| compound | space group | system | method | remark | result |
|---|---|---|---|---|---|
| La3Ir2Pd2Si4 | Immm | 193Ir Mössbauer parameters | r²SCAN | - | Ir isomer shift relative to Ir metal 0.01 mm/s |
| CoGa3 | P42/mnm | neutral Co vacancy, Co-rich | r²SCAN | - | ΔEf without atomic relaxation 1.70 eV; ΔM_tot 0.0 μ_B |
| C16H12BrClO2S | P-1 | - | r²SCAN+rVV10 | - | E above hull 243 meV atom⁻¹; cohesive energy 5.03 eV per atom; volumetric mass density 1.74 g cm⁻³ |
| CoPtNiAl(11-20) slab | R3m | 6.7 Å film | GGA-PBEsol | - | DOS within ~0.2 eV of EF 1.121 states/eV per atom; spin polarization near the Fermi level -45.80 %; maximum spin magnetic moment on a single atom 1.575 μ_B |
| TiNiRhGa | I-4m2 | - | r²SCAN | - | K0 199 GPa |
| Ti2AlN(0001) [P63/mmc]/Ir(111) [Fm-3m] interface | - | - | r²SCAN+rVV10 | - | separation work 6.54 J/m^2; minimum distance across the interface d_min 2.40 angstrom; work function of Ti2AlN minus that of Ir -0.71 eV |
| Cs2NaLaBr5Cl | I4mm | - | GGA-PBEsol | doubtful | directionally averaged hole effective mass (harmonic mean) 1.430 mₑ |
| VFe2Co | F-43m | - | r²SCAN | - | magnetic moment at the V site -0.80 μ_B; magnetic moment at the Co site 1.74 μ_B |
| Sr2Ti3O8 | Cmmm | - | r²SCAN | - | net spin moment 0.0 Bohr magnetons per atom |
| Bi2SbAs | R3m | - | r²SCAN+rVV10 | - | (ρλ)_max (worst transport axis) 81.3 ×10⁻¹⁶ Ω m² |
| La6SiSb2Se3 | C2/m | - | r²SCAN+rVV10 | - | mean atoms-in-molecules (AIM) charge on La 1.58 e; mean atoms-in-molecules (AIM) charge on Si -1.93 e; mean atoms-in-molecules (AIM) charge on Sb -1.65 e; mean atoms-in-molecules (AIM) charge on Se -1.43 e |
| KAg2MnBr8 | P-1 | - | HSE | - | maximum absolute site-projected moment within Mn spheres 4.51 μ_B; maximum absolute site-projected moment within Ag spheres 0.18 μ_B |